Calculated properties

With DFT-r2SCAN, we obtain for the (100) facet of magnesium chromium vanadium oxide Mg6CrVO8 [P4/mmm, no. 123] (Mg4O4 termination above Mg2CrVO4) an E_vac − EF of 1.90 eV. With DFT-r2SCAN, we obtain for gallium nitride (GaN) [P4_2/mnm, no. 136] a density of 5.84 g/cm³ and a cohesive energy of the solid of 4.41 eV/atom. As measured, GaN (hexagonal, P63mc) has a density of 6.1 g/cm³ (293 K). As measured, GaN (wurtzite, P63mc) has a cohesive energy of 4.48 eV per atom. With DFT-r2SCAN, we obtain for W3RuIr2 intermetallic [P4/mmm, no. 123] a bare intraband plasma frequency ħω_p of 7.07 eV, a lowest bare plasma energy over all polarisations of 5.08 eV, a solar absorptivity of the opaque material of 36 %, a daylight transmittance of a 10 nm film of 14 %, a hyperbolic window width of 0.00 eV and an average interband ε₂ between 800 and 2500 nm of 28. With r2SCAN with HSE06 band edges, we obtain for SiGe (110) with a vanadium monoboride overlayer (remark: this method failed its lab check) an electron Schottky barrier of 0.73 eV and a hole Schottky barrier of 0.30 eV. Calculations on melt-quenched amorphous Si–Ba–Y–O (20.6 at.% Si, 14.8 at.% Ba, 3.5 at.% Y and 61.2 at.% O) with DFT-r2SCAN (remark: a learned potential made the glass) yield a total dielectric constant (electronic + ionic) of 10.503. With DFT-r2SCAN, we obtain for the calcium gold germanide CaAu5Ge2 [Immm, no. 71] a real part of the dielectric function at 633 nm of -7.2 and an imaginary part of the dielectric function at 633 nm of 21. With DFT-HSE06, we obtain for MoRh6Sn intermetallic [P4/mmm, no. 123] (with the lattice vectors of MoRh6Ga) a computed VBM–CBM gap of 0.00 eV. Calculations on CuAl intermetallic [P6/mmm, no. 191] with DFT-PBEsol yield a computed VBM–CBM gap of 0.00 eV. Measurements on CuAl (C2/m) find a band gap of 0 eV (metallic, no gap). Calculations on Sc5Ni2Sb [I4/mcm] with DFT-r2SCAN yield a shear modulus of 24.3 GPa, a Young's modulus of 66.2 GPa, a Poisson's ratio σ of 0.36, a density of 4.86 g/cm³, a K of 79.8 GPa and a universal elastic anisotropy index of 1.9. Calculations on silver orthoborate (Ag3BO3) [R-3c, no. 167] with r2SCAN+rVV10 yield a maximum acousto-optical figure of merit n⁶p²/(ρv³) for longitudinal sound waves of 16.06 10⁻¹⁵ s³/kg, a largest Brillouin scattering figure of merit n⁷p²/ρv of 221 10⁻⁹ m² s/kg and a mean refractive index change per unit pressure of 13.73 10⁻³ per GPa. Calculations on VF4 [P21/c] with r2SCAN+U+rVV10 yield a C11 of 39.8 GPa, a C12 of 12.7 GPa, a C13 of 21.5 GPa, a C22 of 47.8 GPa, a C23 of 31.6 GPa and a C33 of 70.8 GPa. With DFT-r2SCAN, we obtain for AgGa3 intermetallic [Pmm2, no. 25] a computed VBM–CBM gap of 0.00 eV. Calculations on Ti3Mn2Fe [P4/mmm] with DFT-r2SCAN yield an intensity reflection coefficient at 450 nm of 47 %, an intensity reflection coefficient at 550 nm of 46 %, an intensity reflection coefficient at 633 nm of 47 % and an intensity reflection coefficient at 650 nm of 48 %. With DD-RSH-CAM, we obtain for a Se vacancy in ordered MgTe0.5Se0.5 [P3m1, no. 156] an ε(+2/0) − Ev of 1.98 eV, an Ec − ε(+2/0) of 1.40 eV, an ε(0/-1) − Ev of 3.20 eV and an Ec − ε(0/-1) of 0.18 eV. With DFT-HSE06, we obtain for the copper mercury aluminum telluride CuHg2AlTe4 [Pmn2_1, no. 31] (ε_[100] = -3%, uniaxial) a computed minimum direct energy gap of 0.859 eV and a median of the energy distribution of optical transitions of 4.210 eV. Calculations on Ag5Al2 intermetallic [Immm, no. 71] with DFT-r2SCAN yield an average net Bader charge per Ag atom of -0.33 e and an average net Bader charge per Al atom of 0.82 e.